Computed values

At the r2SCAN+rVV10 level, Rb2BeSnTe4 (Fddd) shows an electric field gradient (EFG) V<sub>zz</sub> at rubidium nuclei of 2.59 ×10²¹ V/m², an electric field gradient asymmetry η at the rubidium nucleus of 0.62, a Rb NQCC (absolute value) of 8.37 MHz, a highest nuclear quadrupole resonance frequency of rubidium of 4.45 MHz, an electric field gradient (EFG) V<sub>zz</sub> at beryllium nuclei of -0.076 ×10²¹ V/m² and an electric field gradient asymmetry η at the beryllium nucleus of 0.74.
According to DFT (r2SCAN), Ba<sub>3</sub>CdTi<sub>2</sub>O<sub>8</sub> (P-3m1, No. 164) has an electric field gradient (EFG) V<sub>zz</sub> at cadmium nuclei of -5.68 ×10²¹ V/m², an electric field gradient asymmetry η at the cadmium nucleus of 0.00, an electric field gradient (EFG) V<sub>zz</sub> at titanium nuclei of -4.42 ×10²¹ V/m², an electric field gradient asymmetry η at the titanium nucleus of 0.00, a Ti NQCC (absolute value) of 26.4 MHz and a highest nuclear quadrupole resonance frequency of titanium of 5.66 MHz.
At the r2SCAN+rVV10 level, Ba<sub>2</sub>AgBi<sub>3</sub> (Pmm2, No. 25) shows an electric field gradient (EFG) V<sub>zz</sub> at silver nuclei of 10.4 ×10²¹ V/m² and an electric field gradient asymmetry η at the silver nucleus of 0.75.
According to r2SCAN+rVV10, C<sub>10</sub>H<sub>9</sub>F<sub>3</sub>N<sub>2</sub>O (P2<sub>1</sub>, No. 4) has an electric field gradient (EFG) V<sub>zz</sub> at oxygen nuclei of 16.0 ×10²¹ V/m², an electric field gradient asymmetry η at the oxygen nucleus of 0.95, an O NQCC (absolute value) of 9.90 MHz and a highest nuclear quadrupole resonance frequency of oxygen of 2.64 MHz.
At the DFT (r2SCAN) level, Y<sub>2</sub>PtCu<sub>3</sub>Ge<sub>4</sub> (P-4m2, No. 115) shows an electric field gradient (EFG) V<sub>zz</sub> at yttrium nuclei of 1.40 ×10²¹ V/m² and an electric field gradient asymmetry η at the yttrium nucleus of 0.06.
At the r2SCAN+rVV10 level, RbBePaSe<sub>4</sub> (P2<sub>1</sub>/m, No. 11) shows an electric field gradient (EFG) V<sub>zz</sub> at rubidium nuclei of 2.57 ×10²¹ V/m², an electric field gradient asymmetry η at the rubidium nucleus of 0.62, a Rb NQCC (absolute value) of 8.29 MHz, a highest nuclear quadrupole resonance frequency of rubidium of 4.40 MHz, an electric field gradient (EFG) V<sub>zz</sub> at beryllium nuclei of 0.101 ×10²¹ V/m² and an electric field gradient asymmetry η at the beryllium nucleus of 0.86.
At the DFT (r2SCAN) level, Y<sub>2</sub>ScGaO (P4/mmm, No. 123) shows an electric field gradient (EFG) V<sub>zz</sub> at yttrium nuclei of -2.98 ×10²¹ V/m², an electric field gradient asymmetry η at the yttrium nucleus of 0.18, an electric field gradient (EFG) V<sub>zz</sub> at scandium nuclei of -5.41 ×10²¹ V/m², an electric field gradient asymmetry η at the scandium nucleus of 0.00, a Sc NQCC (absolute value) of 28.8 MHz and a highest nuclear quadrupole resonance frequency of scandium of 6.17 MHz.
At the DFT (r2SCAN) level, BaAg<sub>2</sub>S<sub>2</sub> (I4/mmm, No. 139) shows an electric field gradient (EFG) V<sub>zz</sub> at sulfur nuclei of 3.46 ×10²¹ V/m², an electric field gradient asymmetry η at the sulfur nucleus of 0.00, a S NQCC (absolute value) of 5.80 MHz and a highest nuclear quadrupole resonance frequency of sulfur of 2.90 MHz.
At the r2SCAN+rVV10 level, La2AgSb (P4/mmm) shows an electric field gradient (EFG) V<sub>zz</sub> at lanthanum nuclei of 3.93 ×10²¹ V/m², an electric field gradient asymmetry η at the lanthanum nucleus of 0.10, a La NQCC (absolute value) of 19.6 MHz, a highest nuclear quadrupole resonance frequency of lanthanum of 4.19 MHz, an electric field gradient (EFG) V<sub>zz</sub> at silver nuclei of -4.91 ×10²¹ V/m² and an electric field gradient asymmetry η at the silver nucleus of 0.00.
At the DFT (r2SCAN) level, CaIr<sub>2</sub>ZnSi (P4/nmm, No. 129) shows an electric field gradient (EFG) V<sub>zz</sub> at calcium nuclei of 1.50 ×10²¹ V/m², an electric field gradient asymmetry η at the calcium nucleus of 0.00, a Ca NQCC (absolute value) of 1.48 MHz, a highest nuclear quadrupole resonance frequency of calcium of 0.317 MHz, an electric field gradient (EFG) V<sub>zz</sub> at zinc nuclei of -0.77 ×10²¹ V/m² and an electric field gradient asymmetry η at the zinc nucleus of 0.00.
At the DFT (r2SCAN) level, CaZrSi2O7 (C2) shows an electric field gradient (EFG) V<sub>zz</sub> at calcium nuclei of 5.55 ×10²¹ V/m², an electric field gradient asymmetry η at the calcium nucleus of 0.45, a Ca NQCC (absolute value) of 5.48 MHz, a highest nuclear quadrupole resonance frequency of calcium of 1.15 MHz, an electric field gradient (EFG) V<sub>zz</sub> at zirconium nuclei of 6.27 ×10²¹ V/m² and an electric field gradient asymmetry η at the zirconium nucleus of 0.94.
According to r2SCAN+rVV10, HgC<sub>10</sub>N<sub>2</sub>H<sub>8</sub>Br<sub>2</sub> (Cmmm, No. 65) has an electric field gradient (EFG) V<sub>zz</sub> at nitrogen nuclei of -5.33 ×10²¹ V/m², a N NQCC (absolute value) of 2.63 MHz, a highest nuclear quadrupole resonance frequency of nitrogen of 2.13 MHz, an electric field gradient (EFG) V<sub>zz</sub> at bromine nuclei of -14.1 ×10²¹ V/m² and an electric field gradient asymmetry η at the bromine nucleus of 0.41.
According to DFT (r2SCAN), Y<sub>2</sub>IrAl (P2<sub>1</sub>/m, No. 11) has an electric field gradient (EFG) V<sub>zz</sub> at aluminum nuclei of -1.19 ×10²¹ V/m², an electric field gradient asymmetry η at the aluminum nucleus of 0.70, an Al NQCC (absolute value) of 4.22 MHz and a highest nuclear quadrupole resonance frequency of aluminum of 1.17 MHz.
According to DFT (r2SCAN), Sc<sub>2</sub>MgTiO (P4/mmm, No. 123) has an electric field gradient (EFG) V<sub>zz</sub> at oxygen nuclei of 0.98 ×10²¹ V/m², an electric field gradient asymmetry η at the oxygen nucleus of 0.00, an O NQCC (absolute value) of 0.606 MHz and a highest nuclear quadrupole resonance frequency of oxygen of 0.182 MHz.
At the DFT (r2SCAN) level, Pt2ZnGa4 (R-3m) shows an electric field gradient (EFG) V<sub>zz</sub> at zinc nuclei of -11.7 ×10²¹ V/m², an electric field gradient asymmetry η at the zinc nucleus of 0.00, a Zn NQCC (absolute value) of 34.6 MHz and a highest nuclear quadrupole resonance frequency of zinc of 10.4 MHz.
At the DFT (r2SCAN) level, Li<sub>14</sub>P<sub>2</sub>O<sub>3</sub>N<sub>6</sub> (P-3, No. 147) shows an electric field gradient (EFG) V<sub>zz</sub> at phosphorus nuclei of 8.93 ×10²¹ V/m², an electric field gradient asymmetry η at the phosphorus nucleus of 0.00, an electric field gradient (EFG) V<sub>zz</sub> at nitrogen nuclei of 3.16 ×10²¹ V/m², an electric field gradient asymmetry η at the nitrogen nucleus of 0.25, a N NQCC (absolute value) of 1.56 MHz and a highest nuclear quadrupole resonance frequency of nitrogen of 1.27 MHz.
According to r2SCAN+U, ZnCrP<sub>2</sub>O<sub>7</sub> (P2<sub>1</sub>/c, No. 14) has an electric field gradient (EFG) V<sub>zz</sub> at zinc nuclei of 7.20 ×10²¹ V/m², an electric field gradient asymmetry η at the zinc nucleus of 0.26, a Zn NQCC (absolute value) of 21.3 MHz, a highest nuclear quadrupole resonance frequency of zinc of 6.29 MHz, an electric field gradient (EFG) V<sub>zz</sub> at chromium nuclei of -5.62 ×10²¹ V/m² and an electric field gradient asymmetry η at the chromium nucleus of 0.48.
According to DFT (r2SCAN), CaPtV<sub>2</sub>O<sub>8</sub> (P-3m1, No. 164) has an electric field gradient (EFG) V<sub>zz</sub> at calcium nuclei of -5.11 ×10²¹ V/m², an electric field gradient asymmetry η at the calcium nucleus of 0.00, a Ca NQCC (absolute value) of 5.04 MHz, a highest nuclear quadrupole resonance frequency of calcium of 1.08 MHz, an electric field gradient (EFG) V<sub>zz</sub> at vanadium nuclei of 0.65 ×10²¹ V/m² and an electric field gradient asymmetry η at the vanadium nucleus of 0.00.
According to DFT (r2SCAN), Y<sub>5</sub>Pd<sub>4</sub>Zn (P4/mmm, No. 123) has an electric field gradient (EFG) V<sub>zz</sub> at zinc nuclei of 1.07 ×10²¹ V/m², an electric field gradient asymmetry η at the zinc nucleus of 0.00, a Zn NQCC (absolute value) of 3.17 MHz and a highest nuclear quadrupole resonance frequency of zinc of 0.951 MHz.
According to DFT (r2SCAN), Hf<sub>2</sub>NbGa<sub>2</sub> (P4/mbm, No. 127) has an electric field gradient (EFG) V<sub>zz</sub> at hafnium nuclei of -1.75 ×10²¹ V/m², an electric field gradient asymmetry η at the hafnium nucleus of 0.48, a Hf NQCC (absolute value) of 143 MHz, a highest nuclear quadrupole resonance frequency of hafnium of 29.9 MHz, an electric field gradient (EFG) V<sub>zz</sub> at niobium nuclei of 6.40 ×10²¹ V/m² and an electric field gradient asymmetry η at the niobium nucleus of 0.00.
According to DFT (r2SCAN), DyRuGa<sub>3</sub> (Pm-3m, No. 221) has an electric field gradient (EFG) V<sub>zz</sub> at ruthenium nuclei of 3.00 ×10²¹ V/m², an electric field gradient asymmetry η at the ruthenium nucleus of 0.00, a Ru NQCC (absolute value) of 33.4 MHz and a highest nuclear quadrupole resonance frequency of ruthenium of 10.0 MHz.
According to DFT (r2SCAN), Sr3AlO4F (I4/mcm) has an electric field gradient (EFG) V<sub>zz</sub> at aluminum nuclei of -1.54 ×10²¹ V/m², an electric field gradient asymmetry η at the aluminum nucleus of 0.00, an Al NQCC (absolute value) of 5.45 MHz, a highest nuclear quadrupole resonance frequency of aluminum of 1.64 MHz, an electric field gradient (EFG) V<sub>zz</sub> at oxygen nuclei of -2.06 ×10²¹ V/m² and an electric field gradient asymmetry η at the oxygen nucleus of 0.25.
At the r2SCAN+rVV10 level, (C4H10O2N)Cl·H2O (P1) shows an electric field gradient (EFG) V<sub>zz</sub> at nitrogen nuclei of 2.38 ×10²¹ V/m², an electric field gradient asymmetry η at the nitrogen nucleus of 0.39, a N NQCC (absolute value) of 1.18 MHz, a highest nuclear quadrupole resonance frequency of nitrogen of 0.998 MHz, an electric field gradient (EFG) V<sub>zz</sub> at chlorine nuclei of -2.77 ×10²¹ V/m² and an electric field gradient asymmetry η at the chlorine nucleus of 0.62.
At the r2SCAN+rVV10 level, magnesium selenide (MgSe) (P4<sub>2</sub>/mnm, No. 136) shows an electric field gradient (EFG) V<sub>zz</sub> at magnesium nuclei of 0.54 ×10²¹ V/m², an electric field gradient asymmetry η at the magnesium nucleus of 0.26, a Mg NQCC (absolute value) of 2.60 MHz, a highest nuclear quadrupole resonance frequency of magnesium of 0.769 MHz, an electric field gradient (EFG) V<sub>zz</sub> at selenium nuclei of -2.38 ×10²¹ V/m² and an electric field gradient asymmetry η at the selenium nucleus of 0.12.
At the DFT (r2SCAN) level, MnFeGa (I4mm, No. 107) shows an electric field gradient (EFG) V<sub>zz</sub> at gallium nuclei of -2.58 ×10²¹ V/m², an electric field gradient asymmetry η at the gallium nucleus of 0.00, a Ga NQCC (absolute value) of 10.7 MHz and a highest nuclear quadrupole resonance frequency of gallium of 5.33 MHz.
At the DFT (r2SCAN) level, Zr<sub>3</sub>Ga<sub>2</sub> (P4/mbm, No. 127) shows an electric field gradient (EFG) V<sub>zz</sub> at gallium nuclei of -3.38 ×10²¹ V/m², an electric field gradient asymmetry η at the gallium nucleus of 0.33, a Ga NQCC (absolute value) of 14.0 MHz and a highest nuclear quadrupole resonance frequency of gallium of 7.12 MHz.
At the DFT (r2SCAN) level, PbCdAs<sub>2</sub>O<sub>7</sub> (P-1, No. 2) shows an electric field gradient (EFG) V<sub>zz</sub> at lead nuclei of -9.52 ×10²¹ V/m², an electric field gradient asymmetry η at the lead nucleus of 0.66, an electric field gradient (EFG) V<sub>zz</sub> at cadmium nuclei of 7.68 ×10²¹ V/m² and an electric field gradient asymmetry η at the cadmium nucleus of 0.42.
At the DFT (r2SCAN) level, Ca<sub>2</sub>Cu<sub>3</sub>In (Fmmm, No. 69) shows an electric field gradient (EFG) V<sub>zz</sub> at indium nuclei of 12.2 ×10²¹ V/m², an electric field gradient asymmetry η at the indium nucleus of 0.11, an In NQCC (absolute value) of 229 MHz and a highest nuclear quadrupole resonance frequency of indium of 38.1 MHz.
According to DFT (r2SCAN), CsNa<sub>2</sub>Be<sub>6</sub>(BO<sub>3</sub>)<sub>5</sub> (C2, No. 5) has an electric field gradient (EFG) V<sub>zz</sub> at cesium nuclei of -6.18 ×10²¹ V/m², an electric field gradient asymmetry η at the cesium nucleus of 0.64, a Cs NQCC (absolute value) of 0.512 MHz, a highest nuclear quadrupole resonance frequency of cesium of 0.105 MHz, an electric field gradient (EFG) V<sub>zz</sub> at sodium nuclei of -0.75 ×10²¹ V/m² and an electric field gradient asymmetry η at the sodium nucleus of 0.76.
At the r2SCAN+rVV10 level, C17H13F3N2O3S (P-1) shows an electric field gradient (EFG) V<sub>zz</sub> at sulfur nuclei of 2.87 ×10²¹ V/m², an electric field gradient asymmetry η at the sulfur nucleus of 0.23, a S NQCC (absolute value) of 4.81 MHz and a highest nuclear quadrupole resonance frequency of sulfur of 2.43 MHz.
At the DFT (r2SCAN) level, Pt<sub>2</sub>NiSi (Fmmm, No. 69) shows an electric field gradient (EFG) V<sub>zz</sub> at nickel nuclei of -5.21 ×10²¹ V/m², an electric field gradient asymmetry η at the nickel nucleus of 0.85, a Ni NQCC (absolute value) of 20.4 MHz, a highest nuclear quadrupole resonance frequency of nickel of 11.4 MHz, an electric field gradient (EFG) V<sub>zz</sub> at silicon nuclei of -2.39 ×10²¹ V/m² and an electric field gradient asymmetry η at the silicon nucleus of 0.44.
According to DFT (r2SCAN), PdCuAl3 (P3m1) has an electric field gradient (EFG) V<sub>zz</sub> at palladium nuclei of 0.82 ×10²¹ V/m², an electric field gradient asymmetry η at the palladium nucleus of 0.00, a Pd NQCC (absolute value) of 13.1 MHz, a highest nuclear quadrupole resonance frequency of palladium of 3.94 MHz, an electric field gradient (EFG) V<sub>zz</sub> at copper nuclei of -0.42 ×10²¹ V/m² and an electric field gradient asymmetry η at the copper nucleus of 0.00.